{"formula": "monoclinic Na2SmBiSe4", "sg": "P2/m", "xc": "r2SCAN+rVV10", "distance between the nearest samarium and selenium atoms [Å]": 2.92, "distance between the nearest bismuth and selenium atoms [Å]": 2.94, "distance between the nearest sodium and selenium atoms [Å]": 3.00}
{"formula": "La2Y3Si4", "sg": "P21/c", "xc": "r2SCAN meta-GGA", "dNN(Si–Si) [Å]": 2.50, "distance between the nearest yttrium and silicon atoms [Å]": 2.94, "distance between the nearest lanthanum and silicon atoms [Å]": 3.15}